First-principles data

formula	symmetry	theory	result
C20H12Ag2O4	C2/c	r2SCAN+rVV10	in-plane electron effective mass 11 m_e; n-type DOS effective mass 13 m_e; effective conduction band density of states (300 K) 1.2e+21 per cm³; energy separation to the next conduction band 0.00 eV; hole effective mass 2.5 m_e; in-plane mh* 1.7 m_e
C₄H₄CdCl₂N₆	C2/c	r2SCAN+rVV10	in-plane electron effective mass 6.3 m_e; n-type DOS effective mass 4.9 m_e; effective conduction band density of states (300 K) 2.7e+20 per cm³; energy separation to the next conduction band 0.00 eV; hole effective mass 3.9 m_e; in-plane mh* 2.6 m_e
boron sulfide (B₂S₃)	P2₁/c	r2SCAN+rVV10	in-plane electron effective mass 0.89 m_e; n-type DOS effective mass 1.2 m_e; effective conduction band density of states (300 K) 3.3e+19 per cm³; energy separation to the next conduction band 0.00 eV; hole effective mass 1.7 m_e; in-plane mh* 1.7 m_e
Br₂Mn₂O₃Te	P2₁/m	r2SCAN+U+rVV10	in-plane electron effective mass 1.5 m_e; n-type DOS effective mass 1.9 m_e; effective conduction band density of states (300 K) 6.5e+19 per cm³; splitting between the lowest CB and the next like-spin CB 0.22 eV; hole effective mass 3.2 m_e; in-plane mh* 2.6 m_e
AgCrO3F	C2/m	r2SCAN meta-GGA	in-plane electron effective mass 7.8 m_e; n-type DOS effective mass 5.3 m_e; effective conduction band density of states (300 K) 3.1e+20 per cm³; energy separation to the next conduction band 0.01 eV; hole effective mass 3.8 m_e; in-plane mh* 2.7 m_e
C6H6MnN4S2	P21/c	r2SCAN+rVV10	in-plane electron effective mass 18 m_e; n-type DOS effective mass 10 m_e; effective conduction band density of states (300 K) 8e+20 per cm³; splitting between the lowest CB and the next like-spin CB 0.00 eV; hole effective mass 43 m_e; in-plane mh* 30 m_e
Br₂S₂Zr	P1̄	r2SCAN+rVV10	in-plane electron effective mass 5.5 m_e; n-type DOS effective mass 6.4 m_e; effective conduction band density of states (300 K) 4.1e+20 per cm³; energy separation to the next conduction band 0.86 eV; hole effective mass 2.0 m_e; in-plane mh* 2.4 m_e
V3SeBr7	Cm	r2SCAN+U+rVV10	in-plane electron effective mass 11 m_e; n-type DOS effective mass 6.2 m_e; effective conduction band density of states (300 K) 3.8e+20 per cm³; splitting between the lowest CB and the next like-spin CB 0.05 eV; ΔE from CBM to opposite-spin CBM 1.12 eV; hole effective mass 4.3 m_e